Simulation summary

Zr5CSb3 [P63/mcm] was studied in r2SCAN meta-GGA, where its net magnetic moment μ equals 0.00 μB/atom.